Calculated properties

crystal & space group & functional & result \\
\hline
Sm2(SeO3)3 & P-1 & r2SCAN shifted to the HSE06 gap & refractive index n (λ → ∞) 1.88; electronic part of the relative permittivity (ε$_{el}$) 3.53; index of refraction at 589 nm 1.91; long-wavelength refractive-index anisotropy 0.128; 589 nm birefringence 0.137; ν$_d$ 38 \\
S$_4$SnSr$_3$ & Pmmm, orthorhombic & r2SCAN+rVV10 shifted to the HSE06 gap & refractive index n (λ → ∞) 2.55; electronic part of the relative permittivity (ε$_{el}$) 6.51; index of refraction at 589 nm 3.29; long-wavelength refractive-index anisotropy 0.388; 589 nm birefringence 1.756; direct optical absorption onset E$_{onset}$ at 1 μm⁻¹ 2.20 eV \\
KMnSe$_2$ & P$\bar{1}$, triclinic & r2SCAN+rVV10 shifted to the HSE06 gap & refractive index n (λ → ∞) 2.58; electronic part of the relative permittivity (ε$_{el}$) 6.67; index of refraction at 589 nm 2.56; long-wavelength refractive-index anisotropy 0.641; 589 nm birefringence 0.899; direct optical absorption onset E$_{onset}$ at 1 μm⁻¹ 1.10 eV \\
AlIn$_3$Sb$_4$ & I$\bar{4}$2m, tetragonal & r2SCAN+rVV10 shifted to the HSE06 gap & refractive index n (λ → ∞) 3.54; electronic part of the relative permittivity (ε$_{el}$) 12.5; index of refraction at 589 nm 5.02; long-wavelength refractive-index anisotropy 0.017; 589 nm birefringence 0.080; direct optical absorption onset E$_{onset}$ at 1 μm⁻¹ 0.92 eV \\
AgGaO$_8$S$_2$ & C2/m, monoclinic & r2SCAN shifted to the HSE06 gap & refractive index n (λ → ∞) 1.67; electronic part of the relative permittivity (ε$_{el}$) 2.80; index of refraction at 589 nm 1.69; long-wavelength refractive-index anisotropy 0.030; 589 nm birefringence 0.032; ν$_d$ 70 \\
Na2MnGaF8 & Cmmm & r2SCAN+U shifted to the HSE06 gap & refractive index n (λ → ∞) 1.44; electronic part of the relative permittivity (ε$_{el}$) 2.07; index of refraction at 589 nm 1.45; long-wavelength refractive-index anisotropy 0.086; 589 nm birefringence 0.091; ν$_d$ 63 \\
BrClO$_2$Pr$_2$ & P4mm, tetragonal & r2SCAN shifted to the HSE06 gap & refractive index n (λ → ∞) 2.02; electronic part of the relative permittivity (ε$_{el}$) 4.09; index of refraction at 589 nm 2.06; long-wavelength refractive-index anisotropy 0.045; 589 nm birefringence 0.047; ν$_d$ 38 \\
In$_2$Te$_8$Zn$_5$ & I$\bar{4}$m2, tetragonal & r2SCAN+rVV10 shifted to the HSE06 gap & refractive index n (λ → ∞) 2.86; electronic part of the relative permittivity (ε$_{el}$) 8.20; index of refraction at 589 nm 3.23; long-wavelength refractive-index anisotropy 0.033; 589 nm birefringence 0.067; direct optical absorption onset E$_{onset}$ at 1 μm⁻¹ 1.60 eV \\
As$_4$Ca$_2$CeHf & P2/m, monoclinic & r2SCAN shifted to the HSE06 gap & refractive index n (λ → ∞) 4.20; electronic part of the relative permittivity (ε$_{el}$) 17.6; index of refraction at 589 nm 3.25; long-wavelength refractive-index anisotropy 0.634; 589 nm birefringence 0.227; direct optical absorption onset E$_{onset}$ at 1 μm⁻¹ 0.71 eV \\
CsSrSmBr6 & P-31c & r2SCAN+rVV10 shifted to the HSE06 gap & refractive index n (λ → ∞) 1.70; electronic part of the relative permittivity (ε$_{el}$) 2.88; index of refraction at 589 nm 1.73; long-wavelength refractive-index anisotropy 0.004; 589 nm birefringence 0.004; ν$_d$ 32 \\
As$_2$Ga$_2$K$_2$O$_7$ & P$\bar{3}$m1, trigonal & r2SCAN shifted to the HSE06 gap & refractive index n (λ → ∞) 1.69; electronic part of the relative permittivity (ε$_{el}$) 2.85; index of refraction at 589 nm 1.71; long-wavelength refractive-index anisotropy 0.044; 589 nm birefringence 0.051; ν$_d$ 36 \\
NaBiWO4(SO4) & I-4 & r2SCAN shifted to the HSE06 gap & refractive index n (λ → ∞) 1.99; electronic part of the relative permittivity (ε$_{el}$) 3.97; index of refraction at 589 nm 2.04; long-wavelength refractive-index anisotropy 0.003; 589 nm birefringence 0.000; ν$_d$ 31 \\